{"compound": "Hf2InC MAX phase", "method": "r2SCAN", "T_c assuming an effective Coulomb repulsion μ* of 0.10 [K]": 0.00, "T_c assuming an effective Coulomb repulsion μ* of 0.16 [K]": 0.00}
{"compound": "Hf2 Se1", "space_group": "P6_3/mmc", "method": "PBEsol + spin-orbit coupling", "T_c assuming an effective Coulomb repulsion μ* of 0.10 [K]": 0.00, "T_c assuming an effective Coulomb repulsion μ* of 0.16 [K]": 0.00}
{"compound": "La1 Pd4 Sn2 Y1", "space_group": "P-6m2", "method": "r2SCAN", "T_c assuming an effective Coulomb repulsion μ* of 0.10 [K]": 0.70, "T_c assuming an effective Coulomb repulsion μ* of 0.16 [K]": 0.14}
{"compound": "Nb4GaC3", "space_group": "P63/mmc", "method": "r2SCAN", "T_c assuming an effective Coulomb repulsion μ* of 0.10 [K]": 1.3, "T_c assuming an effective Coulomb repulsion μ* of 0.16 [K]": 0.20}
{"compound": "LaPt5", "space_group": "P6/mmm", "method": "PBEsol + spin-orbit coupling", "T_c assuming an effective Coulomb repulsion μ* of 0.10 [K]": 0.65, "T_c assuming an effective Coulomb repulsion μ* of 0.16 [K]": 0.12}
{"compound": "Bi2InSe4", "space_group": "R-3m", "method": "PBEsol + spin-orbit coupling", "T_c assuming an effective Coulomb repulsion μ* of 0.10 [K]": 18, "T_c assuming an effective Coulomb repulsion μ* of 0.16 [K]": 15}
{"compound": "IrAl4Ge", "space_group": "I41/amd", "method": "r2SCAN", "T_c assuming an effective Coulomb repulsion μ* of 0.10 [K]": 0.65, "T_c assuming an effective Coulomb repulsion μ* of 0.16 [K]": 0.00}
{"compound": "SrPt2", "space_group": "Fd-3m", "method": "PBEsol + spin-orbit coupling", "T_c assuming an effective Coulomb repulsion μ* of 0.10 [K]": 0.96, "T_c assuming an effective Coulomb repulsion μ* of 0.16 [K]": 0.21}
{"compound": "RhPtZn2", "space_group": "Fm-3m", "method": "r2SCAN", "T_c assuming an effective Coulomb repulsion μ* of 0.10 [K]": 0.00, "T_c assuming an effective Coulomb repulsion μ* of 0.16 [K]": 0.00}
{"compound": "In1 Ir4 Mg1 Sc2", "space_group": "P4/mmm", "method": "PBEsol + spin-orbit coupling", "T_c assuming an effective Coulomb repulsion μ* of 0.10 [K]": 0.00, "T_c assuming an effective Coulomb repulsion μ* of 0.16 [K]": 0.00}
{"compound": "Nb1 Pt2", "space_group": "Immm", "method": "PBEsol + spin-orbit coupling", "T_c assuming an effective Coulomb repulsion μ* of 0.10 [K]": 0.68, "T_c assuming an effective Coulomb repulsion μ* of 0.16 [K]": 0.00}
{"compound": "Hg2 In2 Sr1", "space_group": "I4/mmm", "method": "r2SCAN", "T_c assuming an effective Coulomb repulsion μ* of 0.10 [K]": 1.4, "T_c assuming an effective Coulomb repulsion μ* of 0.16 [K]": 0.61}